First-principles data

| crystal | method | result |
|---|---|---|
| beryllium-doped GaAs with a dopant concentration of 10^17.2 cm⁻³, annealed at 450 °C after growth at 575 °C, an anion share of 0.5 and a hydrogen partial pressure of 10^−1 bar | HSE (33% exact exchange) defect energies in mass action | log10 hole carrier concentration (cm-3) 17.17; μ − μ_sat -0.774 eV |
| Na-doped SnS (10^18.6 cm⁻³) grown at 400 °C with an anion share of 1 | HSE (33% exact exchange) defect energies in mass action | log10 hole carrier concentration (cm-3) 18.82; base-10 logarithm of the compensating charge per cubic centimeter 12.68; μ − μ_sat -0.206 eV |
| BAs, doped with 10^19.25 cm⁻³ Be, grown at 850 °C with anion share 1 | HSE06 (33% exact exchange in cubic BN) defect energies in mass action | log10 hole carrier concentration (cm-3) 19.25; μ − μ_sat 0.190 eV |
| 4H-SiC:Al ([Al] = 10^17.7 cm⁻³, growth temperature 1600 °C, anion share 1) | VASP (PBEsol with hybrid band edges) | log10 hole carrier concentration (cm-3) 15.69; base-10 logarithm of the compensating charge per cubic centimeter 12.76; μ − μ_sat -1.18 eV |